DFT results

1. AlGaS<sub>2</sub>Se [Cm], under biaxial strain of -0.5% in the (100) plane: QSGW calculated band gap 3.9 eV
2. AgCsTeS<sub>3</sub> [P2<sub>1</sub>/c]: r²SCAN+rVV10 rms displacement along one axis at 0 K (Cs) 0.051 Å, rms displacement along one axis at 0 K (Ag) 0.053 Å, rms displacement along one axis at 0 K (Te) 0.042 Å, rms displacement along one axis at 0 K (S) 0.059 Å
3. Al<sub>2</sub>MnI<sub>2</sub>Cl<sub>6</sub> [C2/m]: r²SCAN+U+rVV10 electron mass (at 24° from [101]) 50 m_e
4. YOF [P2<sub>1</sub>/c]: r²SCAN rms displacement at 298 K (F, a) 0.097 Å, rms displacement at 298 K (F, b) 0.123 Å, rms displacement at 298 K (F, c) 0.121 Å
5. Au<sub>2</sub>Sc<sub>6</sub>CO [Fm-3m]: r²SCAN states at the Fermi level 1.14 per eV per atom
6. Sc3Ir2Sn [P4/mmm]: r²SCAN (remark: metallic, and in good metals electrons carry most of the heat) bulk over shear modulus 2.14, longitudinal sound speed 4.47 km/s, transverse sound speed 2.40 km/s, mean sound speed 2.68 km/s, Debye temperature 300 K, minimum lattice thermal conductivity 0.73 W/(m K)
7. cubic Ni<sub>3</sub>Ge (100)/bcc W (100) interface: r²SCAN+rVV10 work of separation 5.87 J/m², shortest distance across 2.35 Å, contact potential 0.724 eV
8. Ca4Pd7Au6 [Im-3m]: r²SCAN reflectance (450 nm) 50 %, reflectance (550 nm) 46 %, reflectance (633 nm) 48 %, reflectance (650 nm) 50 %
9. Co3RuB5 [I41/amd]: r²SCAN (remark: the magnetic order is undecided) net magnetic moment 0.0 μB/atom
10. RuBr3 [Pmmn]: HSE06+SOC undoped conductivity over relaxation time (a, 600 K) 0.00094 ×10¹⁸ per Ω m s, undoped conductivity over relaxation time (a, 900 K) 0.051 ×10¹⁸ per Ω m s, undoped conductivity over relaxation time (c, 600 K) 0.00024 ×10¹⁸ per Ω m s, undoped conductivity over relaxation time (c, 900 K) 0.011 ×10¹⁸ per Ω m s
11. Y<sub>3</sub>AsTe<sub>2</sub> [P-3m1], under biaxial strain of +0.75% in the (0001) plane: HSE lowest optical phonon at the zone centre (negative if imaginary) 82.87 cm⁻¹
12. zincblende InAs: HSE06+D3 net magnetic moment 0.0 μB/atom
13. Ag<sub>2</sub>PdLa<sub>2</sub> [Amm2]: r²SCAN nearest neighbours (Pd–Ag) 2.77 Å, nearest neighbours (La–Pd) 3.04 Å, nearest neighbours (La–Ag) 3.10 Å
14. PtRhScY [P4mm]: r²SCAN mean Bader charge (Y) 1.66 e, mean Bader charge (Sc) 1.63 e, mean Bader charge (Rh) -1.59 e, mean Bader charge (Pt) -1.70 e
15. Cu7Zn2Ga2 [Imm2]: r²SCAN reflectance (450 nm) 52 %, reflectance (550 nm) 65 %, reflectance (633 nm) 80 %, reflectance (650 nm) 82 %
16. diamond cubic Si, O–N complex (O<sub>i</sub>–N<sub>i</sub>): HSE binding energy (positive if they attract) (Fermi level at the valence band's top) 1.93 eV, binding energy (positive if they attract) (Fermi level at mid-gap) 1.85 eV, binding energy (positive if they attract) (Fermi level at the conduction band's bottom) 1.17 eV, binding energy (positive if they attract) (between neutral defects) 1.32 eV
17. Ni<sub>4</sub>La<sub>2</sub>GeP<sub>3</sub> [P-4m2]: r²SCAN phonon-limited resistivity at 300 K 46 μΩ cm
18. PuCs<sub>4</sub>Cl<sub>7</sub> [C2/m]: r²SCAN+rVV10 mean electron effective mass 11.00 m_e
19. rhombohedral SrCN<sub>2</sub> (01-12)/rhombohedral CaCN<sub>2</sub> (11-20) heterointerface: r²SCAN+rVV10 with HSE06 band edges valence offset (film less substrate) 0.28 eV, conduction offset (film less substrate) -0.16 eV
20. LaY3(BO3)4 [R32], holes: r²SCAN+SOC Seebeck coefficient at 600 K (doping 1e+18 per cm³) 697 μV/K, Seebeck coefficient at 600 K (doping 1e+19 per cm³) 499 μV/K, Seebeck coefficient at 600 K (doping 1e+20 per cm³) 306 μV/K, Seebeck coefficient at 600 K (doping 1e+21 per cm³) 141 μV/K
21. ordered ZnTe<sub>0.25</sub>Se<sub>0.75</sub> [I-42m], temperature: 300: r²SCAN+rVV10 lattice thermal conductivity along c at 300 K by the Boltzmann equation in r2SCAN 12.96 W/(m K)
22. carbon-hydrogen glass (95 at.% C and 5 at.% H, 3.254 g/cm3): r²SCAN+rVV10 (remark: a learned potential made the glass; the glass is under strong stress; this method failed its lab check; its conductivities tend to be low) Allen-Feldman thermal conductivity (600 K) 3.87 W/(m K)
23. inverse spinel Ga<sub>2</sub>MgO<sub>4</sub> [Imma], substitutional N impurity at the O site (N<sub>O</sub>), site multiplicity 8, Wyckoff letter i, coordinates 0.24, 0.25, 0.0: r²SCAN with HSE06 band edges zero phonon line (hole capture at charge -1) 2.52 eV, relaxation energy (hole capture at charge -1) 1.08 eV, mean phonon energy (hole capture at charge -1) 59 meV, lower bound on the Huang Rhys factor (hole capture at charge -1) 18.4, classical barrier to nonradiative capture (hole capture at charge -1) 0.48 eV, emission peak if radiative (hole capture at charge -1) 1.44 eV
24. trigonal GeO<sub>2</sub> (10-11)/sillenite Bi<sub>12</sub>GeO<sub>20</sub> (100) heterointerface: r²SCAN+rVV10 with HSE06 band edges valence offset (film less substrate) -1.81 eV
25. Nb4Co4Si7 [I4/mmm]: r²SCAN absorption of a small sphere in water (400 to 700 nm) 14 μm²/μm³, absorption of a small sphere in water (700 to 1350 nm) 5.2 μm²/μm³
26. BeH2O2 [P212121], As substituting for O (site 2 of 2), 1 in 16: GGA-PBEsol calculated gap between filled and empty levels 0.602 eV
27. PuLa<sub>2</sub>Na<sub>3</sub>Te<sub>6</sub> [C2/m]: r²SCAN+rVV10 energy above hull 0.0 meV/atom, cohesive energy 4.10 eV/atom, density 5.59 g/cm³, formation energy with spin-orbit coupling -1.538 eV/atom
28. K2Cd(CO3)2 [R-3m]: r²SCAN hole mass (in the ab plane) 1.6 m_e, hole mass (along c) 16 m_e
29. C<sub>14</sub>H<sub>9</sub>Cu<sub>2</sub>N<sub>5</sub>S<sub>2</sub> [P-1]: HSE calculated band gap 2.2 eV
30. Ca<sub>4</sub>Li<sub>2</sub>Si<sub>4</sub>O<sub>13</sub> [P-1]: r²SCAN electron mass (at 6° from a) 0.49 m_e, electron mass (at 11° from b) 0.53 m_e, electron mass (at 8° from the normal to the ab plane) 0.54 m_e
31. AgGe2SiP4 [Fmm2]: r²SCAN states at the Fermi level 0.17 per eV per atom
32. Co<sub>0.74</sub>Cr<sub>0.05</sub>B<sub>0.21</sub> glass: r²SCAN (remark: a learned potential made the glass) density 8.21 g/cm³